DFT results

## zircon dysprosium vanadate
PBE0 results
remark: other calculations of this phase find no net moment
magnetic moment per formula unit: 5.00 μB

## NiCeP (P63/mmc)
DFT-r2SCAN results
total magnetic moment: 1.0 μB/formula unit

## Fe7CuC2 (P4/mmm)
DFT (LDA) results
remark: another spin order may be lower
magnetic moment: 13.06 μB per formula unit

## MgMnSe2 (P4/mmm)
DFT-r2SCAN results
remark: not the ground state
magnetic moment per formula unit: 5.00 μB

## In26TlP27 (F-43m)
r2SCAN+rVV10 results
net moment per formula unit: 0.00 μB

## Ni6NbZr (P-6m2)
DFT-r2SCAN results
magnetic moment: 0.00 μB per formula unit

## CoWTi2 (Cmmm)
DFT (LDA) results
total spin moment per formula unit: 0.00 μB

## Ni2TiAl (Fm-3m)
vdW-DF2 results
net moment: 0.00 μB per formula unit

## MnCuIn2S4 (Pmm2)
DFT-HSE06 results
remark: another spin order may be lower
net moment per formula unit: 4.43 μB

## AlHg2CuTe4 (I-4)
DFT-r2SCAN results
total spin moment: 0.00 μB/formula unit

## K2TeSe3 (Pnma)
r2SCAN+rVV10 results
net moment: 0.00 μB/formula unit

## Fe5As4 (I4/m)
DFT-r2SCAN results
net moment per formula unit: 11.33 μB

## TiK2SiO5 (Cmc21)
DFT-r2SCAN results
total magnetic moment: 0.00 μB/formula unit

## Tl2ICl (P4/mmm)
r2SCAN+rVV10 results
total magnetic moment: 0.00 μB/formula unit

## CoB (Pnma)
r2SCAN+D3 results
magnetic moment: 0.00 μB/formula unit

## Cu2AgK3Br8 (P-3m1)
r2SCAN+U+rVV10 results
net moment: 0.00 μB/formula unit

## TiErO3Br (C2/m)
DFT-r2SCAN results
remark: 4f moments left out
total spin moment: 0.00 μB per formula unit

## CsCl-type MnNi
DFT-r2SCAN results
magnetic moment per formula unit: 4.78 μB

## Ni3PbCs4F12 (R-3m)
PBE+U results
remark: another spin order may be lower
net magnetic moment: 6.0 μB per formula unit

## Ti3CoLa3SrO12 (P1)
DFT-r2SCAN results
total spin moment: 0.53 μB/formula unit

## InCa4O5 (I4/m)
DFT-PBEsol results
magnetic moment: 0.00 μB/formula unit

## PdHf2S6 (P-3m1)
r2SCAN+rVV10 results
total magnetic moment: 0.00 μB/formula unit

## InFe4Sb12 (Im-3)
DFT-r2SCAN results
net magnetic moment: 0.00 μB/formula unit

## Zr6SnSi2 (P4/mbm)
DFT-r2SCAN results
magnetic moment: 0.00 μB per formula unit

## VW2Se4Te2 (P3m1)
DFT-r2SCAN results
magnetic moment: 1.00 μB per formula unit

## AlMg2AgS4 (I-42m)
DFT-r2SCAN results
magnetic moment per formula unit: 0.00 μB

## Mo6CeSe6S2 (R-3)
DFT-PBEsol results
total spin moment: 0.00 μB/formula unit

## aluminum fluoride (C2/c)
DFT-HSE06 results
net magnetic moment per formula unit: 0.00 μB

## ReRb3O5 (P21/c)
r2SCAN0 results
total spin moment: 0.00 μB per formula unit

## MnRb2SbF6 (I4/mmm)
r2SCAN+U results
magnetic moment: 0.00 μB per formula unit

## Ga3Ni2Ac (Cmcm)
DFT-r2SCAN results
magnetic moment per formula unit: 0.00 μB

## FeTa5 (P4/mmm)
HSEsol results
total spin moment per formula unit: 0.32 μB